First-principles data

When Cu2OI (space group I-42d) is calculated with r²SCAN, the conventional cell volume is 286.1 Å³ and the number of atoms in the cell is 16.
When Sr3Rh4Zn2 (space group C2/m) is calculated with PET-OMAD-S (machine-learned potential), the conventional cell volume (18 atoms) is 386.6 Å³.